Simulation summary

Within HSE06+D3(BJ), In3Te4 (R-3m) is found to have a DOS within ~0.2 eV of EF of 0.174 states/eV per atom.
Within DFT (PBEsol), La2OsRhSi4 (Amm2) (-1% uniaxial deformation along [100]) is found to have a DOS within ~0.2 eV of EF of 0.448 states/eV per atom, an E_strain of 1.096 meV/atom and a σ (uniaxial, tension positive) of -1.790 GPa.
A (001) slab of CaNi4Sn6 (I-42m) (4.7 Å slab) was studied in r²SCAN+rVV10, where its DOS within ~0.2 eV of EF equals 0.655 states/eV per atom.
A (110) slab of ZrPt8 (I4/mmm) (11.9 Å slab) was studied in hybrid DFT (HSE06), where its DOS within ~0.2 eV of EF equals 0.723 states/eV per atom.
Within DFT (r2SCAN), a (010) slab of W3Ag (Immm) (4.4 Å slab) (remark: doubtful) is found to have a DOS within ~0.2 eV of EF of 0.821 states/eV per atom.
Within r²SCAN+D3(BJ), 1T-hafnium(IV) telluride (P-3m1) (+1.6% strain along [11-20], no Poisson relaxation) is found to have a DOS within ~0.2 eV of EF of 0.138 states/eV per atom, an E_strain of 1.826 meV/atom and a σ (uniaxial, tension positive) of 1.247 GPa.
Zr2CP (R-3m) was studied in DFT-LDA, where its DOS within ~0.2 eV of EF equals 0.342 states/eV per atom and its average vF equals 6.229 10⁵ m/s.
Within DFT (PBEsol), a (100) slab of NiAl2 (Immm) (6.2 Å slab) is found to have a DOS within ~0.2 eV of EF of 0.392 states/eV per atom.
Nb4W2CoNi (R-3m) (+2% biaxial strain in the (0001) plane) was studied in DFT-LDA, where its DOS within ~0.2 eV of EF equals 0.921 states/eV per atom, its spin polarisation in the vicinity of the Fermi level equals 13.51 %, its maximum spin magnetic moment on a single atom equals 0.724 μB, its E_strain equals 13.32 meV/atom and its mean biaxial stress (tension positive) equals 6.958 GPa.
HfAuAl (P6_3/mmc) was studied in optPBE-vdW, where its DOS within ~0.2 eV of EF equals 0.814 states/eV per atom and its structural energy difference relative to the F-43m form equals 3.14 meV/atom.
A (10-10) slab of Ni2CuIn2 (P-3m1) (10.7 Å slab) was studied in DFT (r2SCAN), where its DOS within ~0.2 eV of EF equals 0.544 states/eV per atom.
Zn2NiCu (P4/mmm) was studied in r²SCAN+rVV10, where its DOS within ~0.2 eV of EF equals 0.372 states/eV per atom and its average vF equals 7.126 10⁵ m/s.
VRuIrPt (Pmmm) (at the lattice parameters of VFeIrPt) was studied in WC, where its DOS within ~0.2 eV of EF equals 0.573 states/eV per atom and its average vF equals 4.719 10⁵ m/s.
Sc3Sb2S (P-3m1) was studied in hybrid DFT (HSE06), where its DOS within ~0.2 eV of EF equals 0.273 states/eV per atom.
Within vdW-DF, RhNiAgRu3 (Amm2) is found to have a DOS within ~0.2 eV of EF of 1.588 states/eV per atom.
Within DFT (r2SCAN), CoIr2Ge4 (C2/m) is found to have a DOS within ~0.2 eV of EF of 0.317 states/eV per atom, a spin polarisation in the vicinity of the Fermi level of -11.69 % and a maximum spin magnetic moment on a single atom of 0.730 μB.
Within DFT (PBEsol), TiNb2CN2 (I4/mmm) is found to have a DOS within ~0.2 eV of EF of 0.385 states/eV per atom, a G_VRH of 165.6 GPa, a modulus of elasticity (Hill average) of 418.5 GPa, a C11 of 541.2 GPa, a C12 of 292.9 GPa and a C13 of 124.5 GPa.
PbGe3C (Imm2) (on the lattice of SnGe3C) was studied in DFT (PBEsol), where its DOS within ~0.2 eV of EF equals 0.230 states/eV per atom.
ZrTa3Ga2 (Fmm2) was studied in OFR2, where its DOS within ~0.2 eV of EF equals 0.506 states/eV per atom.
ordered Ge0.25Sn0.625Si0.125 (Cmm2) ((001) in-plane biaxial strain of -3%) was studied in MS2, where its DOS within ~0.2 eV of EF equals 0.080 states/eV per atom.
Within hybrid DFT (HSE06), A15 trichromium silicide ((111) in-plane biaxial strain of -2%) is found to have a DOS within ~0.2 eV of EF of 0.488 states/eV per atom, an E_strain of 15.48 meV/atom and a mean biaxial stress (tension positive) of -11.67 GPa.
Nb8Al (C2/m) was studied in DFT (PBEsol) (remark: doubtful: it relaxed to a cell whose proportions differ from the given one's by over 8%), where its DOS within ~0.2 eV of EF equals 1.011 states/eV per atom.
Within DFT-LDA, Y3GeTe2 (Immm) is found to have a DOS within ~0.2 eV of EF of 0.338 states/eV per atom.
Within TM, a (110) slab of PdAgZn2 (Fm-3m) (6.5 Å slab) is found to have a DOS within ~0.2 eV of EF of 0.396 states/eV per atom.
TiPtAl (P6_3/mmc) (+1.2% uniaxial deformation along [11-20]) was studied in r²SCAN-L, where its DOS within ~0.2 eV of EF equals 0.667 states/eV per atom.
TaAg3 (P-6m2) was studied in DFT (r2SCAN), where its DOS within ~0.2 eV of EF equals 0.435 states/eV per atom, its average vF equals 6.748 10⁵ m/s, its directionally averaged bare plasma frequency equals 6.016 eV, its ħω_p,ab equals 6.839 eV, its free-carrier plasma energy in the c direction equals 3.879 eV and its ρ × λ (directional average) equals 11.28 10⁻¹⁶ Ω m².
WV2S2Se4 (Cm) (at the lattice parameters of WMo2S2Se4) was studied in DFT-LDA, where its DOS within ~0.2 eV of EF equals 0.634 states/eV per atom and its maximum spin magnetic moment on a single atom equals 0.000 μB.
Sc4AsSb2Bi (P2/m) (at 0.5 GPa) was studied in SOGGA, where its DOS within ~0.2 eV of EF equals 0.194 states/eV per atom.
FePdCu2 (P4mm) was studied in TM, where its DOS within ~0.2 eV of EF equals 0.576 states/eV per atom, its average vF equals 4.499 10⁵ m/s, its spin polarisation in the vicinity of the Fermi level equals -44.83 % and its maximum spin magnetic moment on a single atom equals 2.897 μB.
Within DFT (PBEsol), W2Rh2CuAl3 (P4mm) is found to have a DOS within ~0.2 eV of EF of 0.515 states/eV per atom, a G_VRH of 93.29 GPa, a modulus of elasticity (Hill average) of 241.6 GPa, a C11 of 260.9 GPa, a C12 of 190.8 GPa and a C13 of 133.0 GPa.
A (11-20) slab of AgCu3Ni2Sn2 (R-3m) (4.3 Å slab) was studied in DFT (PBEsol) (remark: doubtful), where its DOS within ~0.2 eV of EF equals 0.506 states/eV per atom.
Within hybrid DFT (HSE06), HfCuGe (P6_3/mmc) is found to have a DOS within ~0.2 eV of EF of 0.297 states/eV per atom.